At the r2SCAN level, Mg2NbPd3 intermetallic (P4/mmm) (-1% biaxial strain in the (100) plane) shows a min. optical phonon freq. at Γ (imag. as negative) of 86.77 cm-1. According to r2SCAN, Cu2MgSnSSe3 (Cm) (on the lattice of Cu2CdSnSSe3) has a min. optical phonon freq. at Γ (imag. as negative) of 61.85 cm-1. According to MACE-MPA-0 (machine-learned potential), the barium indium selenide Ba3In2Se6 (I4/mmm) has a min. optical phonon freq. at Γ (imag. as negative) of -33.19 cm-1. At the PBEsol level, PbSi3Ge4 (R3m) shows a min. optical phonon freq. at Γ (imag. as negative) of 31.23 cm-1. According to LDA, rhombohedral Sb2Te3 (R-3m) (+1.2% shear strain between [1-100] and [11-20]) has a min. optical phonon freq. at Γ (imag. as negative) of 51.83 cm-1. At the r2SCAN level, the cadmium zinc sulfide CdZn3S4 (R3m) (at 0.5 GPa) shows a min. optical phonon freq. at Γ (imag. as negative) of 40.91 cm-1. According to HSE06, Ta5Pb intermetallic (Cmmm) has a min. optical phonon freq. at Γ (imag. as negative) of 65.76 cm-1. According to r2SCAN, the strontium magnesium tungsten oxide Sr2MgWO6 (P-1) has a min. optical phonon freq. at Γ (imag. as negative) of 26.40 cm-1.